Formula	Space group	Theory	ΔHf [eV atom⁻¹]
Li8Mn3Si4O15	Cmc21	r2SCAN+U	-2.6